First-principles data

| Compound | Symmetry | Functional | Cell volume V (Z = 2) [Å³] |
|---|---|---|---|
| GeSe | Pmma | DFT (LDA) | 109.5 |